crystal & theory & shear modulus of a randomly oriented polycrystal [GPa] & polycrystalline Young's modulus E [GPa] & polycrystalline Poisson's ratio ν \\
\hline
cubic NiCr2O4 & PBE+U & 58.6 & 158 & 0.346 \\